{"compound": "tetragonal BeCa3N2O", "space_group": "P4/mmm", "method": "GGA-PBEsol", "static refractive index n(0) averaged over directions": 2.269}